SrCaTi2O6 (P4/mmm) | PBE | volume of the conventional unit cell (10 atoms) 120.0 Å³
tetragonal Ni2CoGa (I4/mmm, no. 139) | r2SCAN | volume of the conventional unit cell 89.76 Å³ | number of formula units Z 2
tetragonal Sc3CoGa11 (P4/mmm, no. 123) | r2SCAN | volume of the conventional unit cell (15 atoms) 245.6 Å³
orthorhombic Cs4Co3F10 (Cmce, no. 64) | HSE06 | volume of the conventional unit cell 1286 Å³ | number of formula units Z 4
Mg2SSe (P3m1) | PET-OMAD-S (machine-learned potential) | volume of the conventional unit cell 97.09 Å³ | number of formula units Z 1 | volume per atom 24.27 Å³
tetragonal Ag10CoNi (I4/mmm, no. 139) | r2SCAN | volume of the conventional unit cell (24 atoms) 390.0 Å³
rhombohedral Ga3Al5P7As (R3m, no. 160) | PBEsol | volume of the conventional unit cell (hexagonal axes, 48 atoms) 990.5 Å³
tetragonal FeGaAl (I4mm, no. 107) | r2SCAN | volume of the conventional unit cell 77.58 Å³ | number of atoms in the cell 6 | volume per atom 12.93 Å³